Computed values

crystal & space group & case & method & remark & result \\
\hline
CaYCuTeSe2 & Cmcm & Te vacancy & r2SCAN+rVV10 with HSE06 band edges & further charges may be stable & ZPL (e⁻ capture at q = +2) 0.91 eV; relaxation energy E_rel (electron capture, initial charge +2) 0.45 eV; average phonon energy ⟨ħω⟩ for electron trapping at a defect of charge +2 14 meV; lower-bound estimate of the Huang–Rhys parameter S for electron trapping in charge state +2 31.3; classical activation energy for non-radiative electron capture by a centre of charge +2 0.12 eV; peak emission energy E_em for electron capture at charge +2 (if radiative) 0.46 eV \\
TiAs₂O₇ & #15 & Si_As center & r2SCAN with HSE06 band edges & - & ZPL (e⁻ capture at q = 0) 3.54 eV; relaxation energy E_rel (electron capture, initial charge 0) 1.03 eV; average phonon energy ⟨ħω⟩ for electron trapping at a defect of charge 0 71 meV; lower-bound estimate of the Huang–Rhys parameter S for electron trapping in charge state 0 14.6; peak emission energy E_em for electron capture at charge 0 (if radiative) 2.51 eV \\
monoclinic SrNb₂O₆ & - & Hᵢ center & r2SCAN with HSE06 band edges & further charges may be stable & zero-phonon transition energy for hole capture by the q = 0 defect 4.08 eV \\
RbGaCr₂O₈ & #12 & Vac_Cr center & r2SCAN with HSE06 band edges & - & ZPL (e⁻ capture at q = +2) 2.72 eV; relaxation energy E_rel (electron capture, initial charge +2) 1.02 eV; peak emission energy E_em for electron capture at charge +2 (if radiative) 1.69 eV \\
Cu₂ZnGeTe₃S & #8 & vanadium atom occupying a zinc lattice site & r2SCAN+rVV10 with HSE06 band edges & - & zero-phonon transition energy for hole capture by the q = 0 defect 0.27 eV; Franck–Condon shift for hole capture at charge 0 0.12 eV; mean phonon energy E_ph for capture of a hole by the 0 charge state 21 meV; lower bound on the HR factor for hole capture at charge 0 5.5; classical energy barrier for hole capture by multiphonon emission at charge 0 0.05 eV \\
H-type La₂Si₂O₇ & - & N_O center, Wyckoff site 2i, x = 0.3, y = 0.9, z = 0.98 & r2SCAN with HSE06 band edges & - & ZPL (e⁻ capture at q = 0) 4.66 eV; relaxation energy E_rel (electron capture, initial charge 0) 1.42 eV; average phonon energy ⟨ħω⟩ for electron trapping at a defect of charge 0 72 meV; lower-bound estimate of the Huang–Rhys parameter S for electron trapping in charge state 0 19.6; peak emission energy E_em for electron capture at charge 0 (if radiative) 3.24 eV \\
K2Na4Be2O5 & P42/mnm & interstitial Be & r2SCAN with HSE06 band edges & further charges may be stable & zero-phonon transition energy for hole capture by the q = +1 defect 2.92 eV; Franck–Condon shift for hole capture at charge +1 1.54 eV; mean phonon energy E_ph for capture of a hole by the +1 charge state 73 meV; classical energy barrier for hole capture by multiphonon emission at charge +1 0.31 eV; luminescence band maximum for radiative capture of a hole by the defect with charge +1 1.38 eV; emission linewidth at 300 K for hole capture by the +1 charge state 0.84 eV \\
YAlO₃ & #62 & F_O center, Wyckoff position 8d at (0.21, 0.54, 0.71) & r2SCAN with HSE06 band edges & - & zero-phonon transition energy for hole capture by the q = 0 defect 6.50 eV; Franck–Condon shift for hole capture at charge 0 1.07 eV; mean phonon energy E_ph for capture of a hole by the 0 charge state 64 meV; lower bound on the HR factor for hole capture at charge 0 16.7; classical energy barrier for hole capture by multiphonon emission at charge 0 6.93 eV; luminescence band maximum for radiative capture of a hole by the defect with charge 0 5.44 eV \\
gamma-GaSe & - & F_Se center, Wyck. 3a, frac. coords. 0 0 0.29 & HSE & - & ZPL (e⁻ capture at q = 0) 0.93 eV; relaxation energy E_rel (electron capture, initial charge 0) 0.85 eV; average phonon energy ⟨ħω⟩ for electron trapping at a defect of charge 0 13 meV; lower-bound estimate of the Huang–Rhys parameter S for electron trapping in charge state 0 64.8; classical activation energy for non-radiative electron capture by a centre of charge 0 0.00 eV \\
BaSi₂O₂N₂ & #60 & K_Ba center & r2SCAN with HSE06 band edges & further charges may be stable & ZPL (e⁻ capture at q = 0) 3.65 eV; relaxation energy E_rel (electron capture, initial charge 0) 1.01 eV; average phonon energy ⟨ħω⟩ for electron trapping at a defect of charge 0 84 meV; lower-bound estimate of the Huang–Rhys parameter S for electron trapping in charge state 0 12.1; classical activation energy for non-radiative electron capture by a centre of charge 0 1.72 eV; peak emission energy E_em for electron capture at charge 0 (if radiative) 2.64 eV \\
Ca₄Ta₂O₉ & #14 & Tm_Ca center, Wyckoff 2d, x = 0.5, y = 0, z = 0.5 & r2SCAN with HSE06 band edges & further charges may be stable & zero-phonon transition energy for hole capture by the q = 0 defect 5.05 eV; Franck–Condon shift for hole capture at charge 0 0.79 eV; mean phonon energy E_ph for capture of a hole by the 0 charge state 81 meV; lower bound on the HR factor for hole capture at charge 0 9.8; classical energy barrier for hole capture by multiphonon emission at charge 0 5.75 eV; luminescence band maximum for radiative capture of a hole by the defect with charge 0 4.26 eV \\
BaGe₂O₅ & #64 & Co_Ge center, crystallographic site 8f, atomic coordinates (0, 0.17, 0.82) & r2SCAN with HSE06 band edges & - & zero-phonon transition energy for hole capture by the q = -1 defect 2.04 eV; Franck–Condon shift for hole capture at charge -1 0.69 eV; mean phonon energy E_ph for capture of a hole by the -1 charge state 64 meV; lower bound on the HR factor for hole capture at charge -1 10.7; classical energy barrier for hole capture by multiphonon emission at charge -1 0.67 eV; luminescence band maximum for radiative capture of a hole by the defect with charge -1 1.35 eV \\
rhombohedral BaTiO₃ & #160 & Crᵢ center & r2SCAN with HSE06 band edges & further charges may be stable & ZPL (e⁻ capture at q = +3) 2.28 eV; relaxation energy E_rel (electron capture, initial charge +3) 0.75 eV; average phonon energy ⟨ħω⟩ for electron trapping at a defect of charge +3 72 meV; lower-bound estimate of the Huang–Rhys parameter S for electron trapping in charge state +3 10.4; classical activation energy for non-radiative electron capture by a centre of charge +3 0.78 eV; peak emission energy E_em for electron capture at charge +3 (if radiative) 1.53 eV \\
ZnTiF₆ & #148 & Al_Ti center & r2SCAN with HSE06 band edges & further charges may be stable & ZPL (e⁻ capture at q = 0) 4.23 eV; relaxation energy E_rel (electron capture, initial charge 0) 2.57 eV; average phonon energy ⟨ħω⟩ for electron trapping at a defect of charge 0 51 meV; lower-bound estimate of the Huang–Rhys parameter S for electron trapping in charge state 0 50.1; classical activation energy for non-radiative electron capture by a centre of charge 0 0.27 eV; peak emission energy E_em for electron capture at charge 0 (if radiative) 1.66 eV \\
β-Si₃N₄ & #176 & Au_Si center & r2SCAN with HSE06 band edges & - & ZPL (e⁻ capture at q = -1) 3.16 eV; relaxation energy E_rel (electron capture, initial charge -1) 0.63 eV; average phonon energy ⟨ħω⟩ for electron trapping at a defect of charge -1 92 meV; classical activation energy for non-radiative electron capture by a centre of charge -1 2.54 eV; peak emission energy E_em for electron capture at charge -1 (if radiative) 2.53 eV; luminescence band width at 300 K for capture of an electron by the defect with charge -1 0.58 eV \\
GeAsSe & #12 & Br_Se center & r2SCAN+rVV10 with HSE06 band edges & further charges may be stable & zero-phonon transition energy for hole capture by the q = -1 defect 0.67 eV; Franck–Condon shift for hole capture at charge -1 0.20 eV; mean phonon energy E_ph for capture of a hole by the -1 charge state 16 meV; classical energy barrier for hole capture by multiphonon emission at charge -1 0.27 eV; luminescence band maximum for radiative capture of a hole by the defect with charge -1 0.47 eV; emission linewidth at 300 K for hole capture by the -1 charge state 0.25 eV \\
alpha-PbO2-type GeO₂ & #60 & Oᵢ center & r2SCAN with HSE06 band edges & further charges may be stable & ZPL (e⁻ capture at q = +1) 2.39 eV; relaxation energy E_rel (electron capture, initial charge +1) 1.23 eV; average phonon energy ⟨ħω⟩ for electron trapping at a defect of charge +1 75 meV; lower-bound estimate of the Huang–Rhys parameter S for electron trapping in charge state +1 16.4; classical activation energy for non-radiative electron capture by a centre of charge +1 0.27 eV; peak emission energy E_em for electron capture at charge +1 (if radiative) 1.16 eV \\
Si2ON2 & Cmc21 & interstitial H & r2SCAN with HSE06 band edges & - & zero-phonon transition energy for hole capture by the q = -1 defect 3.46 eV; emission linewidth at 300 K for hole capture by the -1 charge state 0.90 eV \\
NaBa₃TaO₆ & #167 & K_Ba center & r2SCAN with HSE06 band edges & - & ZPL (e⁻ capture at q = 0) 3.93 eV; relaxation energy E_rel (electron capture, initial charge 0) 1.22 eV; average phonon energy ⟨ħω⟩ for electron trapping at a defect of charge 0 47 meV; lower-bound estimate of the Huang–Rhys parameter S for electron trapping in charge state 0 25.9; classical activation energy for non-radiative electron capture by a centre of charge 0 1.50 eV; peak emission energy E_em for electron capture at charge 0 (if radiative) 2.71 eV \\
Ba3As14 & P21/c & Se on As's site, site 4e at 0.39 0.56 0.82 & r2SCAN+rVV10 with HSE06 band edges & - & zero-phonon transition energy for hole capture by the q = 0 defect 1.00 eV; Franck–Condon shift for hole capture at charge 0 0.43 eV; mean phonon energy E_ph for capture of a hole by the 0 charge state 10 meV; lower bound on the HR factor for hole capture at charge 0 44.9; classical energy barrier for hole capture by multiphonon emission at charge 0 0.19 eV; luminescence band maximum for radiative capture of a hole by the defect with charge 0 0.57 eV \\
Y₂ZnO₄ & #12 & Vac_Zn center & r2SCAN with HSE06 band edges & - & ZPL (e⁻ capture at q = -1) 2.96 eV; relaxation energy E_rel (electron capture, initial charge -1) 1.19 eV; average phonon energy ⟨ħω⟩ for electron trapping at a defect of charge -1 45 meV; lower-bound estimate of the Huang–Rhys parameter S for electron trapping in charge state -1 26.2; classical activation energy for non-radiative electron capture by a centre of charge -1 0.66 eV; peak emission energy E_em for electron capture at charge -1 (if radiative) 1.78 eV \\
C₃H₃InO₆ & #173 & Vac_O center, 6c site (0.15, 0.54, 0.93) & r2SCAN+rVV10 with HSE06 band edges & further charges may be stable & ZPL (e⁻ capture at q = +2) 4.03 eV \\
M-LiTa₃O₈ & - & Oᵢ center & r2SCAN with HSE06 band edges & - & ZPL (e⁻ capture at q = +1) 3.18 eV; relaxation energy E_rel (electron capture, initial charge +1) 1.42 eV; peak emission energy E_em for electron capture at charge +1 (if radiative) 1.76 eV; luminescence band width at 300 K for capture of an electron by the defect with charge +1 0.79 eV \\
scheelite LuNbO₄ & #88 & Hᵢ center & r2SCAN with HSE06 band edges & - & zero-phonon transition energy for hole capture by the q = -1 defect 3.81 eV; Franck–Condon shift for hole capture at charge -1 2.44 eV; luminescence band maximum for radiative capture of a hole by the defect with charge -1 1.37 eV; emission linewidth at 300 K for hole capture by the -1 charge state 0.93 eV \\
NdEr₃S₆ & #11 & Er_Nd center & r2SCAN with HSE06 band edges & - & ZPL (e⁻ capture at q = +2) 1.42 eV \\
wolframite-type InVO4 & P2/c & V vacancy & r2SCAN with HSE06 band edges & further charges may be stable & ZPL (e⁻ capture at q = 0) 1.55 eV; relaxation energy E_rel (electron capture, initial charge 0) 0.74 eV; average phonon energy ⟨ħω⟩ for electron trapping at a defect of charge 0 80 meV; lower-bound estimate of the Huang–Rhys parameter S for electron trapping in charge state 0 9.2; classical activation energy for non-radiative electron capture by a centre of charge 0 0.23 eV; peak emission energy E_em for electron capture at charge 0 (if radiative) 0.82 eV \\
BaLaAgSe₂S & #63 & Vac_Se center & r2SCAN+rVV10 with HSE06 band edges & further charges may be stable & ZPL (e⁻ capture at q = +2) 1.26 eV; relaxation energy E_rel (electron capture, initial charge +2) 0.62 eV; average phonon energy ⟨ħω⟩ for electron trapping at a defect of charge +2 13 meV; lower-bound estimate of the Huang–Rhys parameter S for electron trapping in charge state +2 46.2; classical activation energy for non-radiative electron capture by a centre of charge +2 0.16 eV; peak emission energy E_em for electron capture at charge +2 (if radiative) 0.64 eV \\
Ag₂AlBS₄ & #82 & S_Al center & r2SCAN with HSE06 band edges & - & zero-phonon transition energy for hole capture by the q = -3 defect 2.07 eV; Franck–Condon shift for hole capture at charge -3 0.36 eV; luminescence band maximum for radiative capture of a hole by the defect with charge -3 1.71 eV; emission linewidth at 300 K for hole capture by the -3 charge state 0.33 eV \\
KCu₂NbSe₄ & #40 & Mg_Cu center, Wyck. 4a, frac. coords. 0 0 0.26 & r2SCAN+rVV10 with HSE06 band edges & - & zero-phonon transition energy for hole capture by the q = 0 defect 1.41 eV; Franck–Condon shift for hole capture at charge 0 0.15 eV; luminescence band maximum for radiative capture of a hole by the defect with charge 0 1.26 eV; emission linewidth at 300 K for hole capture by the 0 charge state 0.21 eV \\
K₂Ca₆Si₄O₁₅ & #13 & Siᵢ center & r2SCAN with HSE06 band edges & - & ZPL (e⁻ capture at q = +4) 4.23 eV; relaxation energy E_rel (electron capture, initial charge +4) 3.10 eV; average phonon energy ⟨ħω⟩ for electron trapping at a defect of charge +4 19 meV; lower-bound estimate of the Huang–Rhys parameter S for electron trapping in charge state +4 161.6; classical activation energy for non-radiative electron capture by a centre of charge +4 0.10 eV; peak emission energy E_em for electron capture at charge +4 (if radiative) 1.13 eV \\
GaNbO₄ & #12 & Mg_Ga center & r2SCAN with HSE06 band edges & - & ZPL (e⁻ capture at q = 0) 4.25 eV; relaxation energy E_rel (electron capture, initial charge 0) 1.23 eV; average phonon energy ⟨ħω⟩ for electron trapping at a defect of charge 0 69 meV; lower-bound estimate of the Huang–Rhys parameter S for electron trapping in charge state 0 17.9; classical activation energy for non-radiative electron capture by a centre of charge 0 1.84 eV; peak emission energy E_em for electron capture at charge 0 (if radiative) 3.01 eV \\
Zn₂TeS & #8 & Cr_Zn center, Wyck. 2a, frac. coords. 0 0 0 & r2SCAN with HSE06 band edges & - & zero-phonon transition energy for hole capture by the q = -1 defect 1.50 eV; Franck–Condon shift for hole capture at charge -1 0.21 eV; mean phonon energy E_ph for capture of a hole by the -1 charge state 27 meV; lower bound on the HR factor for hole capture at charge -1 7.7; classical energy barrier for hole capture by multiphonon emission at charge -1 1.96 eV; luminescence band maximum for radiative capture of a hole by the defect with charge -1 1.29 eV \\